DFT results

1. BaSrCa2Sb2O in I4mm, #107: r2SCAN+rVV10 vibrational entropy S_vib at T = 50 K 32.9 J/(mol K), vibrational entropy S_vib at T = 100 K 97.3 J/(mol K), vibrational entropy S_vib at T = 200 K 194.6 J/(mol K), vibrational entropy S_vib at T = 298 K 259.0 J/(mol K), vibrational entropy S_vib at T = 600 K 378.0 J/(mol K), vibrational entropy S_vib at T = 1000 K 466.2 J/(mol K)
2. Na2CeS3 in C2/m: DFT-r2SCAN vibrational entropy S_vib at T = 50 K 17.4 J/(mol K), vibrational entropy S_vib at T = 100 K 63.0 J/(mol K), vibrational entropy S_vib at T = 200 K 142.2 J/(mol K), vibrational entropy S_vib at T = 298 K 196.8 J/(mol K), vibrational entropy S_vib at T = 600 K 297.6 J/(mol K), vibrational entropy S_vib at T = 1000 K 373.8 J/(mol K)